MgO₂H₂ (0001) [P3̄m1]/GaN (111)A [F4̄3m] heterojunction / r2SCAN+rVV10 with HSE06 band edges / valence band offset (MgO₂H₂ relative to GaN): -2.80 eV / conduction band offset (MgO₂H₂ relative to GaN): 0.743 eV
InAs (110) [F4̄3m]/AgAlTe₂ (110) [I4̄2d] heterojunction / r2SCAN+rVV10 (remark: not checked against measurements) / valence band offset (InAs relative to AgAlTe₂): 0.05 eV / conduction band offset (InAs relative to AgAlTe₂): -1.50 eV